Simulation summary

MgTa$_{2}$O$_{6}$ [Pbcn, orthorhombic], interstitial O
functional: r2SCAN with HSE06 band edges
number of unpaired electrons in the +3 charge state: 1
number of unpaired electrons in the +2 charge state: 0.00
number of unpaired electrons in the +1 charge state: 1
number of unpaired electrons in the 0 charge state: 0.00
number of unpaired electrons in the -2 charge state: 0.00

RbMgAs [P4/nmm, tetragonal], at the lattice parameters of RbMgSb
functional: rSCAN
remark: doubtful
direction-averaged hole mass m$_{h}$ (harmonic mean): 0.865 m₀

CaEr2S4 [Pnma]
functional: r2SCAN
m$_{e}$*[010]: 0.27 m₀
effective electron mass in the a direction: 0.57 m₀
electron m* (∥ c): 1.2 m₀

Bi$_{2}$OSe$_{2}$ [P4/nmm, tetragonal], electrons
functional: HSE06 with spin–orbit coupling
Seebeck coefficient α for a doping density of 1e+18/cm³ at 900 K: -124 uV/K
Seebeck coefficient α for a doping density of 1e+19/cm³ at 900 K: -259 uV/K
Seebeck coefficient α for a doping density of 1e+20/cm³ at 900 K: -160 uV/K
Seebeck coefficient α for a doping density of 1e+21/cm³ at 900 K: -70 uV/K